First-principles data

crystal  space group  system  theory  V solution enthalpy [eV]  enthalpy of dissolution per V atom at saturation [eV]  relaxation volume of the V solute [Å^3]
Ti2TaC3  Pnma  dilute V solute  r2SCAN  -0.85  0.36  -4.5